According to r²SCAN, the inner-shell 1s electrons of B atoms in MgB$_{9}$N (space group #166) (reference: ZrB2, in space group 191) has a binding energy relative to the valence band maximum of 187.11 eV, a core-level shift of -0.79 eV, an initial-state shift of -1.59 eV and a core-hole screening contribution to the binding energy shift of 0.80 eV.
At the r²SCAN level, the Al 2p core level of Al4SiC4 (space group P63mc) (reference: aluminium, in space group 225) shows a binding energy relative to the valence band maximum of 72.44 eV, a core-level shift of -0.26 eV, an initial-state shift of -1.45 eV and a core-hole screening contribution to the binding energy shift of 1.19 eV.
At the r²SCAN level, the inner-shell 2p electrons of Zn atoms in kesterite Ag$_{2}$ZnSiSe$_{4}$ (reference: zinc, in space group 194) shows a binding energy relative to the valence band maximum of 1021.45 eV, a core-level shift of -0.35 eV, an initial-state shift of -1.40 eV and a core-hole screening contribution to the binding energy shift of 1.05 eV.
According to r²SCAN, the inner-shell 2p electrons of V atoms in patronite VS$_{4}$ (space group #15) (reference: vanadium, in space group 229) has a binding energy relative to the valence band maximum of 513.23 eV, a core-level shift of 1.13 eV, an initial-state shift of 0.43 eV and a core-hole screening contribution to the binding energy shift of 0.70 eV.
At the HSE06 level, the inner-shell 2p3/2 electrons of Ti atoms in HfTiO$_{4}$ (space group #2) shows a binding energy relative to the valence band maximum of 455.13 eV.
According to r²SCAN, the inner-shell 2p electrons of S atoms in kesterite-type Cu$_{2}$ZnSnS$_{4}$ (reference: 2H-TaS2, in space group 194) has a binding energy relative to the valence band maximum of 162.18 eV, a core-level shift of 1.37 eV, an initial-state shift of 0.98 eV and a core-hole screening contribution to the binding energy shift of 0.39 eV.
At the r²SCAN level, the inner-shell 2p electrons of S atoms in Ge$_{4}$Se$_{3}$S (space group #2) (reference: 2H-TaS2, in space group 194) shows a binding energy relative to the valence band maximum of 161.51 eV, a core-level shift of 0.70 eV, an initial-state shift of 0.63 eV and a core-hole screening contribution to the binding energy shift of 0.07 eV.
According to HSE06, the inner-shell 1s electrons of O atoms in trirutile MgSb$_{2}$O$_{6}$ has a binding energy relative to the valence band maximum of 527.24 eV.
At the HSE06 level, the inner-shell 2p3/2 electrons of Ga atoms in GaSb shows a binding energy relative to the valence band maximum of 1113.93 eV.
According to HSE06, the Se 3d5/2 core level of Sb8Se3S9 (space group P-1) has a binding energy relative to the valence band maximum of 52.43 eV.
According to r²SCAN, the inner-shell 3d electrons of In atoms in perovskite LaInO$_{3}$ (reference: indium, in space group 139) has a binding energy relative to the valence band maximum of 442.27 eV, a core-level shift of -1.63 eV, an initial-state shift of -3.23 eV and a core-hole screening contribution to the binding energy shift of 1.61 eV.
According to HSE06, the Sr 3d5/2 core level of KSrPuF6 (space group P-31c) has a binding energy relative to the valence band maximum of 132.41 eV.
At the r²SCAN level, the inner-shell 2p electrons of Zn atoms in ZnInAlO$_{4}$ (space group #63) (reference: zinc, in space group 194) shows a binding energy relative to the valence band maximum of 1020.19 eV, a core-level shift of -1.61 eV, an initial-state shift of -3.79 eV and a core-hole screening contribution to the binding energy shift of 2.18 eV.
At the r²SCAN level, the Ta 4f core level of Cu3Ta7O19 (space group P63/m) (reference: tantalum, in space group 229) shows a binding energy relative to the valence band maximum of 25.33 eV, a core-level shift of 3.73 eV, an initial-state shift of 2.29 eV and a core-hole screening contribution to the binding energy shift of 1.44 eV.
According to r²SCAN, the inner-shell 3d electrons of As atoms in chalcopyrite ZnSnAs$_{2}$ (space group #122) (reference: arsenic, in space group 166) has a binding energy relative to the valence band maximum of 40.52 eV, a core-level shift of -1.18 eV, an initial-state shift of -1.36 eV and a core-hole screening contribution to the binding energy shift of 0.18 eV.
According to r²SCAN, the O 1s core level of CaAl2O4 (space group P21/m) (reference: IrO2, in space group 136) has a binding energy relative to the valence band maximum of 528.59 eV, a core-level shift of -1.41 eV, an initial-state shift of -3.98 eV and a core-hole screening contribution to the binding energy shift of 2.57 eV.
At the HSE06 level, the Ga 2p3/2 core level of In3GaN4 (space group Cm) shows a binding energy relative to the valence band maximum of 1112.59 eV.
According to r²SCAN, the inner-shell 3d electrons of Ge atoms in orthorhombic BaGeO$_{3}$ (reference: germanium, in space group 227) has a binding energy relative to the valence band maximum of 28.20 eV, a core-level shift of -1.16 eV, an initial-state shift of -2.46 eV and a core-hole screening contribution to the binding energy shift of 1.30 eV.
At the r²SCAN level, the inner-shell 4f electrons of Ta atoms in weberite-type La$_{3}$TaO$_{7}$ (reference: tantalum, in space group 229) shows a binding energy relative to the valence band maximum of 23.49 eV, a core-level shift of 1.89 eV, an initial-state shift of 0.07 eV and a core-hole screening contribution to the binding energy shift of 1.82 eV.
According to HSE06, the inner-shell 3d5/2 electrons of Sr atoms in SrZnO$_{2}$ (space group #62) has a binding energy relative to the valence band maximum of 129.70 eV.
According to r²SCAN, the O 1s core level of Gd3GaO6 (space group Cmc21) (reference: IrO2, in space group 136) has a binding energy relative to the valence band maximum of 527.83 eV, a core-level shift of -2.17 eV, an initial-state shift of -3.69 eV and a core-hole screening contribution to the binding energy shift of 1.52 eV.
According to HSE06, the inner-shell 2p3/2 electrons of Al atoms in InAl$_{3}$N$_{4}$ (space group #8) has a binding energy relative to the valence band maximum of 71.40 eV.
At the HSE06 level, the inner-shell 2p3/2 electrons of Al atoms in MgAl$_{2}$O$_{4}$ spinel (space group #227) shows a binding energy relative to the valence band maximum of 70.56 eV.
At the HSE06 level, the Si 2p3/2 core level of hexagonal WSi2 (space group P6222) shows a binding energy relative to the valence band maximum of 100.37 eV.